r2SCAN+U run on Ti4CeLaNa2O12 (space group C2) finished: number of 4f electrons per cerium atom in filled states = 1.2, band center ε_4f − E_VBM of occupied Ce states = -0.39 eV, number of 3d electrons per titanium atom in filled states = 1.9, band center ε_3d − E_VBM of occupied Ti states = -5.06 eV, number of 2p electrons per oxygen atom in filled states = 4.9, band center ε_2p − E_VBM of occupied O states = -4.02 eV
r2SCAN meta-GGA run on PtFe3 (space group Fm-3m) finished: number of 3d electrons per iron atom in filled states = 6.7, occupied Fe 3d band centre relative to EF = -3.03 eV, number of 5d electrons per platinum atom in filled states = 9.0, occupied Pt 5d band centre relative to EF = -4.54 eV
r2SCAN meta-GGA run on Al12PdCa16 (space group Cm) finished: number of 4d electrons per palladium atom in filled states = 9.6, occupied Pd 4d band centre relative to EF = -3.10 eV, number of 3p electrons per aluminum atom in filled states = 2.9, occupied Al 3p band centre relative to EF = -2.05 eV
r2SCAN meta-GGA run on ZnBiF6 (space group R-3) finished: number of 2p electrons per fluorine atom in filled states = 5.6, occupied F 2p band centre relative to EF = -3.61 eV